Computed values

Crystal, Space group, Functional, Result, measured
monoclinic CsMo2O8Y, P2/c, hybrid DFT (HSE06), calculated direct gap E_g^dir 5.03 eV; calculated band gap in the presence of spin-orbit coupling 5.03 eV, -
SrCu(CO3)2, P-1, hybrid DFT (HSE06), calculated direct gap E_g^dir 4.21 eV, -
monoclinic PRhSb, P21/c, hybrid DFT (HSE06), calculated direct gap E_g^dir 0.84 eV; calculated band gap in the presence of spin-orbit coupling 0.71 eV; calculated direct band gap with SOC 0.76 eV, -
orthorhombic Mg3MoN4, Pmn21, hybrid DFT (HSE06), calculated direct gap E_g^dir 4.33 eV, -
monoclinic AsLaP4, P21/m, hybrid DFT (HSE06), calculated direct gap E_g^dir 1.42 eV, -
GeS2, I-42d, hybrid DFT (HSE06), calculated direct gap E_g^dir 3.83 eV; calculated band gap in the presence of spin-orbit coupling 3.69 eV, GeS2 (phase not stated): band gap 3.4 eV
Na3Ca2UO6, C2/m, hybrid DFT (HSE06), calculated direct gap E_g^dir 4.05 eV, -
orthorhombic Ca3Si2O7 (tricalcium disilicate), Ima2, hybrid DFT (HSE06), calculated direct gap E_g^dir 6.48 eV, -
orthorhombic LaC6N9 (lanthanum dicyanamide), Cmcm, hybrid DFT (HSE06), calculated direct gap E_g^dir 5.04 eV; calculated band gap in the presence of spin-orbit coupling 5.02 eV, -
triclinic Al2(C8H22N2)(PO4)2F2, P-1, hybrid DFT (HSE06), calculated direct gap E_g^dir 7.30 eV, -
NaCa2MnCl8, P2/m, hybrid DFT (HSE06), calculated direct gap E_g^dir 2.14 eV, -
rhombohedral CrFe5O24P6, R3, hybrid DFT (HSE06), calculated direct gap E_g^dir 2.51 eV, -